Formula	Symmetry	System	Method	Remark	Result	measured
Ti-Zn-Al compound Ti5ZnAl2	C2/m, #12	Cd at the Al position (Cd(Al)), 1 in 8	DFT (LDA)	doubtful: it includes the strain energy of another functional's geometry	substitution energy 1.01 eV	-
Sm3(BO3)S3	P-1, #2	-	DFT-r2SCAN	-	shear modulus 48 GPa; Young's modulus 123 GPa	-
Cs3Sc2PuS6	C2/m	-	DFT-HSE06	-	computed least direct gap 2.28 eV	-
RbMgTiBr6	C2/c	-	r²SCAN+U+rVV10	-	hole mass (at 4° from a) 2.8 m_e; hole mass (at 4° from the normal to the ab plane) 17 m_e	-
Cd2GeSiAs4	I-4, #82	-	DFT-PBEsol	-	shear modulus (Hill average) 30.55 GPa; Young's modulus (Hill average) 79.04 GPa; elastic constant C11 94.66 GPa; elastic constant C12 49.06 GPa; elastic constant C13 51.14 GPa	-
Co-Rh compound CoRh	Pnma, #62	on the lattice of CoNi	DFT-HSE06	doubtful: it relaxed to a cell whose proportions differ from the given one's by over 8%	computed band gap 0.00 eV	-
PbMgAsO4Cl	C2/c, #15	-	SevenNet-l3i5 (machine-learned potential)	-	formation energy -1.52 eV/atom	-
Co-Pt-Cu compound Co4PtCu	P-6, #174	-	PET-OMat-S (machine-learned potential)	-	elastic constant C44 67.79 GPa; Poisson's ratio (Hill average) 0.317; longitudinal speed of sound in a polycrystal 5.051 km/s; transverse speed of sound in a polycrystal 2.616 km/s; elastic Debye temperature 381.8 K	-
MgHg3S2Se2	R3m, #160	-	MACE-MPA-0 (machine-learned potential)	-	formation energy -0.45 eV/atom	-
potassium nickel sulfide K2Ni3S4	Fmmm, #69	-	DFT-r2SCAN	-	distance to the next valence band 0.15 eV	-
Pb5Sn5Se9S	P4/m, #83	-	DFT-HSE06	-	computed band gap 0.00 eV	-
rubidium bismuth fluoride RbBiF6	R-3, #148	p-type conduction	r²SCAN + spin-orbit coupling	The holes are so heavy that they may hop rather than move in bands, which the calculation assumes	Seebeck coefficient at 600 K (doping 1e+18 per cm³) 931 μV/K; Seebeck coefficient at 600 K (doping 1e+19 per cm³) 732 μV/K; Seebeck coefficient at 600 K (doping 1e+20 per cm³) 534 μV/K; Seebeck coefficient at 600 K (doping 1e+21 per cm³) 336 μV/K	-
Am3Bi	P63/mmc	-	r²SCAN+rVV10	-	absorption of a small sphere in water (400 to 700 nm) 16 μm²/μm³; absorption of a small sphere in water (700 to 1350 nm) 5.6 μm²/μm³	-
Li2AgOsCl8	P-1	-	r²SCAN+rVV10	-	electron mass (at 5° from [1−10]) 3.7 m_e; electron mass (at 7° from [01−1]) 11 m_e	-
PbCl2-type CaF2	-	neutral N interstitial defect (N(i)), 48-atom cell	DFT-r2SCAN	-	net spin moment of the cell 1 μB; largest spin moment on one atom 0.516 μB	-
Bi2Ge3Te6	R-3m	-	r²SCAN + spin-orbit coupling	The undoped crystal's own electrons and holes change the coefficient by 10 μV/K or more up to 10¹⁸ per cm³ at 300 K, up to 10²⁰ at 600 K and up to 10²⁰ at 900 K, and the second set's often at heavier doping and lower temperature too. Those values hang on the gap, and on giving electrons and holes the same relaxation time. r2SCAN usually makes a gap too narrow. HSE06 gives these bands a gap of 0.19 eV	undoped conductivity over relaxation time (a, 300 K) 0.38 ×10¹⁸ per Ω m s; undoped conductivity over relaxation time (a, 600 K) 2.7 ×10¹⁸ per Ω m s; undoped conductivity over relaxation time (a, 900 K) 6.1 ×10¹⁸ per Ω m s	-
Zn-Cu-Ag compound ZnCuAg4	C2/m, #12	-	DFT-HSE06	-	density of states within about 0.2 eV of the Fermi level 0.233 states/eV per atom	-
TiCo4In	F-43m	-	DFT-r2SCAN	-	field gradient Vzz (Ti) 0.00 ×10²¹ V/m²; field gradient Vzz (Co) -4.86 ×10²¹ V/m²; field gradient's asymmetry (Co) 0.00; quadrupole coupling size (Co) 49.4 MHz; highest NQR line (Co) 10.6 MHz; field gradient Vzz (In) 0.00 ×10²¹ V/m²	-
layered Cs3Sb2I9	-	on the r2SCAN+rVV10 structure	B3LYP	-	computed band gap 2.28 eV	band gap = 2.05 eV (layered perovskite)
calcium tin sulfide Ca2SnS4	I-42m, #121	-	r²SCAN+rVV10	-	computed least direct gap 3.04 eV	-
Ag-Ga-Sn compound Ag3Ga2Sn	Cmcm, #63	-	DFT-r2SCAN	-	mean Bader basin volume (Ag) 19.4 Å³; mean Bader basin volume (Ga) 17.5 Å³; mean Bader basin volume (Sn) 23.2 Å³	-
yttrium zirconium oxide Y2ZrO5	Pnma, #62	p-type conduction	HSE06 + spin-orbit coupling	-	Seebeck coefficient at 300 K (doping 1e+18 per cm³) 534 μV/K; Seebeck coefficient at 300 K (doping 1e+19 per cm³) 340 μV/K; Seebeck coefficient at 300 K (doping 1e+20 per cm³) 175 μV/K; Seebeck coefficient at 300 K (doping 1e+21 per cm³) 84 μV/K	-
hafnium ruthenium gallium boride Hf2Ru5GaB2	P4/mbm, #127	-	DFT-r2SCAN	-	electrons per atom (filled shells, Ga 4p) 2.2; band centre from the Fermi level (filled shells, Ga 4p) -3.25 eV; electrons per atom (filled shells, B 2p) 2.4; band centre from the Fermi level (filled shells, B 2p) -4.09 eV	-
NbW	Amm2	+0.8% uniaxial strain along [001]	DFT-r2SCAN	-	longest distance from Nb to its first shell of neighbours 3.299 Å; mean transverse strain -0.315 %	-
titanium iron nitride Ti3FeN	Cmcm, #63	-	PBEsol+DMFT	-	largest lasting moment of a d shell in the paramagnet 0.179 μB; largest instantaneous moment of a d shell 1.765 μB	-
BiOF (001)/Ca2Ta2O7 (100) junction	-	-	r²SCAN+rVV10	-	shortest distance across 2.07 Å	-
Sc-Cu-Au-Zn compound Sc4Cu2AuZn	R-3m, #166	-	DFT-r2SCAN	-	quadrupole coupling size (Zn) 1.91 MHz; highest NQR line (Zn) 0.572 MHz	-
TeSe2	P21, #4	-	r²SCAN+rVV10	-	isochoric specific heat at 298 K 0.254 J/(g K)	-
baddeleyite-type HfO2	-	Cu-N pair (Cu(i)–N(O))	DFT-HSE06	the host may rearrange around N_O–Cu_i(+6); N_O–Cu_i(+6) may not be converged; the host may rearrange around N_O(+6); N_O(+6) may not be converged	binding energy (positive if they attract) (Fermi level at the host's own trapped hole's level) -2.55 eV	-
lutetium plutonium oxide LuPuO4	P4/mmm, #123	-	DFT-HSE06	-	computed band gap 1.33 eV	-
C6H4B2O4	Pbca	-	r²SCAN+rVV10 shifted to the HSE06 gap	-	onset of direct absorption at 1 per μm 4.80 eV; computed onset above band gap 0.01 eV; onset of direct absorption at 10 per μm 4.80 eV; direct absorption at 589 nm 0.00 per μm; efficiency of an ideal solar cell 0.5 μm thick by direct absorption 0.0 %	-
barium plutonium hafnium oxide Ba2PuHfO6	R-3, #148	-	DFT-r2SCAN	-	nearest neighbours (Hf–O) 2.09 Å; nearest neighbours (Pu–O) 2.22 Å; nearest neighbours (Ba–O) 2.78 Å	-